DFT results

Formula & Symmetry & Theory & Result \\
\hline
cubic ordered Ba0.125Sr0.875TiO3 & Pm-3m & DFT (r2SCAN) & compression modulus 188 GPa \\
orthorhombic Ta-W-Mo compound TaW2Mo & Immm & DFT (r2SCAN) & plasma frequency 6.73 eV; rms band velocity at the Fermi level 8.68 ×10⁵ m/s; λ × ρ0 9.96 ×10⁻¹⁶ Ω m²; lowest plasma frequency ωp 6.55 eV; maximum plasma energy ħω_p 6.85 eV; resistivity scaling figure of merit ρλ for the best axis 9.72 ×10⁻¹⁶ Ω m² \\
AcBiO4 & I41/a & r2SCAN shifted to the HSE06 gap & calculated excess of the optical onset over the energy gap 0.04 eV; threshold energy for direct absorption of 10 per micrometer 3.21 eV; absorption coefficient at 589 nm from direct transitions 0.00 per μm; limiting efficiency of a 0.5-micrometre-thick solar cell based on the direct absorption spectrum 8.6 % \\
trigonal strontium ruthenium oxide (SrRu2O6) & P-31m & DFT (r2SCAN) & average Sr vibrational frequency ωav 121 cm-1; average Ru vibrational frequency ωav 253 cm-1; average O vibrational frequency ωav 434 cm-1 \\
monoclinic KBr2Cl6 & C2/c & hybrid DFT (HSE06) & calculated Eg (one spin channel) 3.15 eV \\
Ni3Ge/β-Ga2O3 (100) & - & DFT (r2SCAN) & areal energy density of the interface 2.05 J m-2 \\
tetragonal Li-Pt-Au compound Li2PtAu5 & I4/mmm & DFT (r2SCAN) & electronic density of states N(EF) with SO coupling 0.24 per eV per atom \\
cubic ordered In0.0625Ga0.9375N & Im-3m & r2SCANh & total magnetic moment per atom 0.0 μ_B/atom \\
monoclinic yttrium gold silicide (Y3Au7Si4) & C2/m & DFT (r2SCAN) & calculated Eg (with SOC) 0.00 eV \\
triclinic AlSrO2F & P1 & DFT (r2SCAN) & V/N 14 Å³/atom \\
SiSn & Pm-3m & WC & density of states N(E) averaged over approximately EF ± 0.2 eV 0.547 states/eV per atom; ⟨vF⟩ 13.35 10⁵ m/s \\
tetragonal Sc-Zr-Co compound ScZr2Co2 & P4/mbm & DFT (r2SCAN) & formation energy -0.1 eV/atom \\